First-principles data

[DFT (r2SCAN)] NiCu3 in Pmmn: distance to the convex hull = 40 meV atom⁻¹, atomisation energy per atom = 4.04 eV/atom, N(EF) = 0.40 per eV per atom, unrenormalised electronic heat capacity coefficient = 3.80 mJ/(mol K²), ρ = 9.28 g/cm^3
[DFT (r2SCAN)] NbCo5 in F-43m: distance to the convex hull = 47 meV atom⁻¹, atomisation energy per atom = 5.01 eV/atom, N(EF) = 0.93 per eV per atom, unrenormalised electronic heat capacity coefficient = 13.08 mJ/(mol K²), ρ = 8.94 g/cm^3
[DFT (r2SCAN)] Y2Zn2Se in R-3m: distance to the convex hull = 16 meV atom⁻¹, atomisation energy per atom = 3.81 eV/atom, N(EF) = 0.76 per eV per atom, unrenormalised electronic heat capacity coefficient = 8.90 mJ/(mol K²), ρ = 5.82 g/cm^3
[DFT (r2SCAN)] Ca3InSn3 in C2/m: distance to the convex hull = 37 meV atom⁻¹, atomisation energy per atom = 3.27 eV/atom, N(EF) = 0.40 per eV per atom, unrenormalised electronic heat capacity coefficient = 6.51 mJ/(mol K²), ρ = 4.77 g/cm^3, formation enthalpy with spin-orbit coupling = -0.638 eV/atom